crystal  symmetry  theory  result
Cu2BiSbS2F4  Amm2  GGA-PBEsol  unit cell volume 341.2 Å³; number of formula units Z 2; volume per atom 17.06 Å³
orthorhombic LiNaTeO<sub>4</sub>  Pmc2<sub>1</sub>  r²SCAN  unit cell volume (Z = 2) 163.7 Å³
cubic CaB<sub>6</sub>  Pm-3m  LDA  unit cell volume 68.47 Å³; number of formula units Z 1
trigonal Y<sub>2</sub>GaN<sub>3</sub>  P3m1  GGA-PBEsol  unit cell volume 187.8 Å³; number of atoms in the cell 12; volume per atom 15.65 Å³
SbBrF2  Ama2  r²SCAN+rVV10  unit cell volume 343.2 Å³; number of atoms in the cell 16
trigonal Al<sub>2</sub>Ga<sub>3</sub>InAs<sub>6</sub>  P3m1  PET-OMAD-S (machine-learned potential)  unit cell volume (12 atoms) 284.0 Å³
trigonal MgHg<sub>2</sub>SSe<sub>2</sub>  P-3m1  PET-MAD-S 1.6 (machine-learned potential)  unit cell volume 132.4 Å³; number of atoms in the cell 6
tetragonal Hg<sub>2</sub>Cu<sub>9</sub>Ge  P4/mmm  r²SCAN+SOC  unit cell volume (Z = 1) 159.0 Å³
IrB  Cmcm  LDA  unit cell volume (Z = 4) 81.27 Å³
rhombohedral PbSrNa<sub>2</sub>I<sub>6</sub>  R3  MACE-MPA-0 (machine-learned potential)  unit cell volume (hexagonal axes, 30 atoms) 1299 Å³; volume per atom 43.28 Å³
orthorhombic AgCu<sub>8</sub>  Immm  r²SCAN  unit cell volume (Z = 2) 218.5 Å³
tetragonal SnCd<sub>2</sub>SiAs<sub>4</sub>  I-4  PET-OMAD-S (machine-learned potential)  unit cell volume 412.9 Å³; number of formula units Z 2
tetragonal ZnCdMg<sub>2</sub>S<sub>4</sub>  P4mm  GGA-PBEsol  unit cell volume (8 atoms) 141.6 Å³
rhombohedral WVCN  R3m  SevenNet-0 (machine-learned potential)  unit cell volume (hexagonal axes, Z = 3) 117.2 Å³
orthorhombic Hg<sub>3</sub>SeTe<sub>2</sub>  C222<sub>1</sub>  r²SCAN  unit cell volume (Z = 4) 804.1 Å³
Y4PtIn3  P4/mmm  PET-OMAD-S (machine-learned potential)  unit cell volume (8 atoms) 194.0 Å³